{"formula": "BaAgAu2In", "sg": "I-4m2, #119", "xc": "r2SCAN", "bare intraband plasma frequency ħω_p [eV]": 4.90, "minimum Drude plasma frequency over polarization directions [eV]": 4.33, "plasmonic figure of merit −ε′/ε″ at 633 nm": 1.1, "solar absorptivity of the opaque material [%]": 33, "luminous transmittance of a 10 nm thick film [%]": 40, "energy width ΔE of the hyperbolic window [eV]": 0.00}
{"formula": "La2SiCl2", "sg": "P-3m1, #164", "xc": "r²SCAN+rVV10", "conduction-band effective mass parallel to the ab plane [m_e]": 0.33, "electron effective mass along the c axis [m_e]": 0.62}
{"formula": "CeRu2Sb2", "sg": "I4/mmm, #139", "xc": "PET-OMat-S (machine-learned potential)", "lowest optical phonon frequency at Γ (imaginary shown as negative) [cm⁻¹]": 75.12}
{"formula": "magnesium metasilicate", "sg": "R3c, #161", "case": "at 3 gigapascals", "xc": "PBEsol", "lowest optical phonon frequency at Γ (imaginary shown as negative) [cm⁻¹]": 273.4, "κl,avg (300 K) [W/mK]": 22.13, "in-plane (⊥ c) lattice thermal conductivity at room temperature [W/mK]": 22.47, "κL along the c axis at room temperature [W/mK]": 21.45, "κl,avg (300 K, no isotope scattering) [W/mK]": 22.51, "lab value": "MgSiO3 (enstatite, Pbca) at ambient pressure: thermal conductivity = 4.5 W/(m K) (298 K, average of literature measurements, mostly 20-35 C), thermal conductivity = 4.34 W/(m K) (293 K)"}
{"formula": "Ni5Pt4", "sg": "I4/mmm", "xc": "r2SCAN", "Pt atomic magnetic moment μ(Pt) [μB]": 0.37}
{"formula": "TiZnSn", "sg": "P63/mmc, #194", "xc": "HSE06", "near-Fermi-level density of states (DOS, window half-width ≈ 0.2 eV) [states/eV per atom]": 0.380, "near-EF spin polarization [%]": 34.22, "highest spin magnetic moment among all atomic sites [μB]": 1.108}
{"formula": "Sc3Cu", "sg": "Immm", "case": "neutral Cu interstitial, 36-atom cell", "xc": "r2SCAN", "largest displacement magnitude among host-lattice atoms [angstrom]": 0.682}
{"formula": "Zr2Ti4NbN7", "sg": "R-3m, #166", "xc": "PBEsol", "incompressibility [GPa]": 291}
{"formula": "VN (100) [Fm-3m] grown on ThOS (001) [P4/nmm]", "xc": "r²SCAN+rVV10", "minimum distance across the interface d_min [angstrom]": 2.58, "interfacial dipole energy [eV]": -0.806}
{"formula": "ordered SeI0.5Br0.5", "sg": "C2/c, #15", "xc": "r²SCAN+rVV10", "Vzz at the Se nucleus [×10²¹ V/m²]": 31.7, "quadrupole asymmetry parameter for selenium": 0.76, "Vzz at the I nucleus [×10²¹ V/m²]": 127, "quadrupole asymmetry parameter for iodine": 0.02, "magnitude of CQ(I) [MHz]": 2109, "highest ν_NQR(I) [MHz]": 633}
{"formula": "Mn3Pd3Au2", "sg": "Pmmm, #47", "xc": "r²SCAN + spin-orbit coupling", "Au orbital magnetic moment (spin quantization axis along b) [μB]": 0.009}
{"formula": "PbMgSe2", "sg": "Pmmn", "xc": "rev-vdW-DF2", "median ħω of optical transitions [eV]": 2.972}
{"formula": "In2SbTe2", "sg": "P-3m1", "xc": "r²SCAN+rVV10", "mean atomic volume [Å³ per atom]": 30.2}
{"formula": "ordered Ba1.5Sr0.5N2Cl", "sg": "P1, #1", "xc": "r²SCAN+D3(BJ)-ATM", "mean atomic volume [Å³ per atom]": 22.4}
{"formula": "Ca2GeSe3", "sg": "Immm, #71", "xc": "r²SCAN+rVV10", "single-crystal elastic constant C44 [GPa]": 25.1, "single-crystal elastic constant C55 [GPa]": 59.9, "single-crystal elastic constant C66 [GPa]": 25.1}
{"formula": "amorphous Al34Ge31Si30Sr5 oxide", "xc": "r²SCAN+rVV10", "remark": "a learned potential made the glass", "phonon heat capacity Cv(100 K) in the harmonic approximation [kJ/(kg K)]": 0.235, "phonon heat capacity Cv(150 K) in the harmonic approximation [kJ/(kg K)]": 0.361, "phonon heat capacity Cv(200 K) in the harmonic approximation [kJ/(kg K)]": 0.466, "phonon heat capacity Cv(250 K) in the harmonic approximation [kJ/(kg K)]": 0.551, "phonon heat capacity Cv(300 K) in the harmonic approximation [kJ/(kg K)]": 0.620, "phonon heat capacity Cv(400 K) in the harmonic approximation [kJ/(kg K)]": 0.720}